First-principles data

monoclinic VWGe4 (C2/m) was studied in PET-OMAD-S (machine-learned potential), where its min. optical phonon freq. at Γ (imag. as negative) equals 134.2 cm^-1.